Calculated properties

Mo3TaV2 [I4/mmm] / r²SCAN+SOC / computed E_gap 0.00 eV
NiO4VZn [Imma] / DFT-HSE06 / computed E_gap 2.63 eV